[HSE06 hybrid DFT] Ba2SrPbSe4 [P2/m, no. 10]: cell parameter a = 7.863 Å, unit cell dimension b = 4.547 Å, c lattice constant = 7.884 Å
[r2SCAN meta-GGA] Sc5TaC4 [C2/m, no. 12]: atomic volume = 14.8 Å^3/atom